First-principles data

With HSE, we obtain for Li5ScCl8 (#65) a calculated band-gap energy of 5.5 eV.
With r²SCAN, we obtain for Y3FeB7 (#63) a Fe magnetic moment of 0.36 Bohr magnetons.